Calculated properties

1. orthorhombic CaVO3 in Pnma: r²SCAN+U conventional cell volume (Z = 4) 215.4 Å³
2. boron trioxide in P41212: r²SCAN+rVV10 conventional cell volume (20 atoms) 208.8 Å³
3. Pb3HgSeTe3 in Amm2: DFT-LDA conventional cell volume (16 atoms) 482.0 Å³
4. ZrTi3O8 in Pm: SevenNet-0 (machine-learned potential) conventional cell volume 218.9 Å³, number of atoms in the cell 12
5. strontium magnesium fluoride in Cmc21: DFT (PBE) conventional cell volume (24 atoms) 334.9 Å³
6. C4H6O4 in P21/c: rVV10 conventional cell volume (28 atoms) 255.0 Å³
7. Li2VO(PO4) in C2/c: r²SCAN+U conventional cell volume 365.8 Å³, number of formula units Z 4
8. ordered Si0.125Ge0.875 in P-43m: DFT (PBE) conventional cell volume 186.6 Å³, number of atoms in the cell 8
9. Ag3Sb2 in Ibam: HSE06 hybrid DFT conventional cell volume (Z = 4) 443.7 Å³
10. AuIrTe2 in R-3m: r²SCAN+rVV10 conventional cell volume (hexagonal axes) 321.4 Å³, number of atoms in the cell 12
11. Au4PCl in C2/m: r²SCAN+rVV10 conventional cell volume 3175 Å³, number of formula units Z 24, volume per atom 22.05 Å³
12. ZrCuSiP in P4/nmm: DFT (PBEsol) conventional cell volume (Z = 2) 118.3 Å³